First-principles data

At the DFT-PBEsol level, HfZrSi2O8 (I-4) (-2.4% biaxial strain in the (001) plane) shows a lowest optical phonon at the zone centre (negative if imaginary) of 170.2 cm⁻¹, a mean lattice thermal conductivity at 300 K of 14.20 W/(m K), a lattice thermal conductivity across the c axis at 300 K of 16.54 W/(m K), a lattice thermal conductivity along the c axis at 300 K of 9.534 W/(m K) and a mean lattice thermal conductivity at 300 K with a single isotope of each element of 14.35 W/(m K). At the PET-OMat-S (machine-learned potential) level, HgBe3Se4 (P-43m) shows a lowest optical phonon at the zone centre (negative if imaginary) of 58.47 cm⁻¹. According to DFT-PBEsol, lutetium zirconium iron germanide (LuZrFeGe₂) (C2/m, No. 12) has a lowest optical phonon at the zone centre (negative if imaginary) of 85.52 cm⁻¹. According to DFT-PBEsol, the Ba-Zn-Ga-Mg compound BaZnGa₂Mg (I4̄m2, No. 119) has a lowest optical phonon at the zone centre (negative if imaginary) of 83.30 cm⁻¹, a resistivity from phonons at 300 K (in the basal plane) of 24.77 μΩ cm, a resistivity from phonons at 300 K (along c) of 17.21 μΩ cm, an electron-phonon coupling constant λ of 0.421 and an electrons' mean free path at 300 K of 7.770 nm. At the DFT-PBEsol level, Li2MgPbSe3S (P1) shows a lowest optical phonon at the zone centre (negative if imaginary) of 55.73 cm⁻¹. At the DFT-r2SCAN level, lanthanum aluminum sulfide (La₃AlS) (Pm3̄m, No. 221) (on the lattice of La3ScS) shows a lowest optical phonon at the zone centre (negative if imaginary) of -42.68 cm⁻¹. At the DFT-PBEsol level, V₄C₂PS (P6̄m2, No. 187) shows a lowest optical phonon at the zone centre (negative if imaginary) of 144.9 cm⁻¹, a resistivity from phonons at 300 K (in the basal plane) of 28.42 μΩ cm, a resistivity from phonons at 300 K (along c) of 32.49 μΩ cm, an electron-phonon coupling constant λ of 0.511 and an electrons' mean free path at 300 K of 4.042 nm. According to PET-OMat-S (machine-learned potential), the Nb-Mn-Rh compound Nb₅MnRh₄ (P4/mmm, No. 123) has a lowest optical phonon at the zone centre (negative if imaginary) of 37.18 cm⁻¹. At the DFT-PBEsol level, Cd₂GeSiAs₄ (I4̄, No. 82) shows a lowest optical phonon at the zone centre (negative if imaginary) of 42.96 cm⁻¹. According to PET-OMat-S (machine-learned potential), CrPt7 (Fm-3m) has a lowest optical phonon at the zone centre (negative if imaginary) of 65.96 cm⁻¹. At the HISS level, calcium lanthanum bismuth oxide (Ca₂LaBiO₆) (R3̄, No. 148) shows a lowest optical phonon at the zone centre (negative if imaginary) of 131.4 cm⁻¹. According to r2SCAN+D3(BJ), AsF₄ (P1, No. 1) (at 6 GPa) has a lowest optical phonon at the zone centre (negative if imaginary) of 45.06 cm⁻¹. At the DFT-HSE06 level, the Hf-Nb-Au compound HfNb₂Au₉ (P3̄m1, No. 164) (remark: doubtful: a missing or small moment may come from starting with too little spin, or none) shows a lowest optical phonon at the zone centre (negative if imaginary) of -55.91 cm⁻¹. At the DFT-r2SCAN level, Ca3LaFe4C4 (I4mm) (-1% biaxial strain in the (100) plane) shows a lowest optical phonon at the zone centre (negative if imaginary) of 87.64 cm⁻¹. At the DFT-PBEsol level, yttrium iridium phosphide (YIrP) (P6̄m2, No. 187) shows a lowest optical phonon at the zone centre (negative if imaginary) of 116.5 cm⁻¹. At the MACE-MPA-0 (machine-learned potential) level, the Co-Ni-Ga compound CoNi₂Ga (P4/mmm, No. 123) (on the lattice of PtNi2Ga) shows a lowest optical phonon at the zone centre (negative if imaginary) of 106.6 cm⁻¹.